Mg1 O6 V2 [C2/m], temperature: 300
functional: Boltzmann equation in PET-MAD, on a structure that the potential relaxed and DFT didn't
mean lattice thermal conductivity κ$_L$ at 300 K (BTE, machine learning potential): 4.67 W/m-K
maximum directional lattice thermal conductivity κ$_{lat}$ at T = 300 K (BTE with MLIP force constants): 6.29 W/m-K
smallest eigenvalue of κ$_{lat}$ (ML potential, phonon BTE, T = 300 K): 3.34 W/m-K
MLIP-based Boltzmann-transport lattice thermal conductivity anisotropy (highest/lowest direction) at 300 K: 1.88
orientation-averaged phonon thermal conductivity at 300 K excluding phonon-isotope scattering (BTE with MLIP force constants): 4.69 W/m-K
phonon ⟨Γ/ω⟩ at 300 K (MLIP, BTE): 3.66 %

Cr1 Ge1 Na1 Se3 [P2$_1$/m]
functional: HSE06
computed smallest direct gap: 1.40 eV

Ba4 O12 Ti1 Zr3 [P4/mmm], Ba 3d5/2 core electrons
functional: HSE06
BE relative to the VBM: 773.12 eV

Ba1 Bi1 Ca1 [I4/mmm]
functional: r2SCAN+rVV10
CIE 1976 lightness: 67
a* (CIELAB colour): 0.00
CIE b*: -6
chroma C*: 6

B4 La1 [P4/mbm]
functional: the RPA on the bulk modulus (on r2SCAN's orbitals)
bulk modulus K calculated within the RPA: 177 GPa

SrNpBr6 [R-3]
functional: r2SCAN+U
opposite-spin valence band edge below the VBM: 0.24 eV
fully spin-polarised energy range at the bottom of the conduction band: 0.86 eV

ScCu8Au3 [P3m1]
functional: r²SCAN
product of resistivity and electron mean free path along the least favourable axis: 17.3 ×10⁻¹⁶ Ω m²

Ba$_3$Nb$_2$O$_8$(01$\bar{1}$2) deposited on tetragonal BaTiO$_3$(100)
functional: r2SCAN+rVV10
work per unit area to separate the interface into two free surfaces: 1.32 J m⁻²
minimum interfacial distance: 1.87 Å
interfacial dipole shift: -1.18 eV

Ca1 Lu1 O6 V2 [P2$_1$]
functional: r2SCAN+U
computed band gap: 0.6 eV

Ba1 In1 Sr1 Zn1 [F$\bar{4}$3m]
functional: r²SCAN
K$_0$: 26 GPa

chromatite (CaCrO$_4$), point defect Ca$_\text{i}$
functional: r2SCAN with HSE06 band edges
remark: further charges may be stable
luminescence band width at 300 K for capture of a hole by the defect with charge +1: 0.48 eV

Ag(111) bonded to PbWO$_4$(101)
functional: r2SCAN+rVV10
remark: this method failed a lab check: a work of adhesion's change between two substrates
reversible work per unit area to separate the interface into two free surfaces: 0.54 J m⁻²
metal–substrate work of adhesion W$_a$ (not exceeding 2σ_metal): 0.54 J m⁻²
Young contact angle θ$_Y$: 125 deg

Ag1 Ga8 Pd2 [C2/m]
functional: r²SCAN
Pd-site V$_{zz}$: -4.00 ×10²¹ V/m²
asymmetry parameter of the electric field gradient at Pd: 0.95
magnitude of C$_Q$(Pd): 63.8 MHz
highest nuclear quadrupole resonance frequency of palladium: 17.0 MHz
Ag-site V$_{zz}$: -10.8 ×10²¹ V/m²
asymmetry parameter of the electric field gradient at Ag: 0.25

Fe3 O4 [Cmcm]
functional: r2SCAN+U
separation of the two highest valence bands in the VBM spin channel: 0.00 eV

Mo1 O6 W1 [Amm2], (1 0 0) face, terminated by a half layer of O over MoO$_2$, from the bulk band edges
functional: HSE06
surface ionization potential (IP): 8.5 eV

Ti$_2$AlC MAX phase [P6$_3$/mmc]
functional: BLYP
remark: without LO-TO splitting
top zone-centre optical mode: 602 cm⁻¹

Ca1 Se2 [I4/mcm], temperature: 600 K
functional: r²SCAN
heat-carrier mean free path (median): 7.4 nm
median group velocity of heat-carrying phonons: 2.5 km/s
median lifetime of the phonons responsible for heat conduction: 2.7 ps

Pt3 Ta1 [P2$_1$/m]
functional: r²SCAN
elastic tensor component C$_{44}$: 79.0 GPa
elastic tensor component C$_{55}$: 103 GPa
elastic tensor component C$_{66}$: 115 GPa
elastic tensor component C$_{15}$: 13.8 GPa
elastic tensor component C$_{25}$: -13.4 GPa
elastic tensor component C$_{35}$: -4.0 GPa

stannite CuZn2GaSe4 [I-42m], Se vacancy, in the growth that favours it most
functional: r2SCAN with HSE06 band edges
defect formation energy at mid-gap: 2.32 eV

Br6 In1 K3 Rb2 [C2/m]
functional: r2SCAN+rVV10
mean Bader charge on rubidium atoms: 0.83 e
mean Bader charge on potassium atoms: 0.84 e
mean Bader charge on indium atoms: 0.72 e
mean Bader charge on bromine atoms: -0.82 e

zinc blende InAs [F$\bar{4}$3m], point defect Pb$_\text{In}$, growth conditions giving the lowest defect formation energy
functional: r2SCAN+rVV10 with HSE06 band edges
defect formation energy at the valence band maximum (q = +1): 0.09 eV
defect formation energy at the valence band maximum (q = 0): 0.52 eV

rhombohedral Bi [R-3m], +2% biaxial strain in the (10-10) plane
functional: PET-OMAD-S (machine-learned potential)
E(ε) − E(0): 3.966 meV per atom
average in-plane stress (σ$_{xx}$ + σ$_{yy}$)/2 (tensile > 0): 0.885 GPa

F5 O7 V6 [P1]
functional: r2SCAN+U shifted to the HSE06 gap
computed optical absorption onset relative to E$_g$: 0.23 eV
photon energy hν at the 10 per micron onset of direct absorption: 2.00 eV
α at 589 nm (direct transitions only): 25 per μm
ideal solar cell efficiency η (thickness L = 0.5 μm, direct absorption): 20.6 %

As1 Au2 In1 S4 [P1]
functional: PBEsol
volume: 24 Å^3/atom

C6 Cd2 N6 Ru1 [P$\bar{3}$1m], p-type carriers
functional: HSE06 + SOC
(S²σ/τ)_max at T = 300 K: 7.8 ×10¹⁰ W/(m K² s)
(S²σ/τ)_max at T = 600 K: 15 ×10¹⁰ W/(m K² s)
(S²σ/τ)_max at T = 900 K: 18 ×10¹⁰ W/(m K² s)

SnS$_{1-x}$Te$_x$ (x = 0.1) [Pnma], random solid solution
functional: r2SCAN+rVV10
mean nearest-neighbour Sn–S distance: 2.64 Å
mean nearest-neighbour Sn–Te distance: 2.93 Å

Ge3 Si2 Sn1 [P2$_1$], point defect Al$_\text{Sn}$, 1/4 substitution
functional: HSE06
computed maximum gap around the Fermi energy: 0.885 eV
computed energy separation between the highest filled and lowest empty states: 0.000 eV

Ga4 O7 Rb2 [P$\bar{3}$1m]
functional: HSE06
computed band gap: 4.7 eV

Cl4 Cu1 La1 [I4$_1$/amd]
functional: r2SCAN+rVV10
energy above hull (E$_{hull}$): 82 meV per atom
E$_{coh}$ per atom: 4.31 eV per atom
mass density: 3.56 g/cc

Ca1 Co1 Si3 [Cmmm]
functional: r²SCAN
Ca-site V$_{zz}$: 1.22 ×10²¹ V/m²
asymmetry parameter of the electric field gradient at Ca: 0.19
magnitude of C$_Q$(Ca): 1.21 MHz
highest nuclear quadrupole resonance frequency of calcium: 0.258 MHz
Co-site V$_{zz}$: -4.16 ×10²¹ V/m²
asymmetry parameter of the electric field gradient at Co: 0.06

Ni1 Sr3 [Cmcm]
functional: r2SCAN+rVV10
imaginary part of the interband dielectric function at 3 eV: 4.4
imaginary part of the interband dielectric function at 5 eV: 1.6

Au1 La4 Pd12 [Im$\bar{3}$m]
functional: r²SCAN
ε$_1$ at 633 nm: 13
imaginary dielectric function ε$_2$(633 nm): 15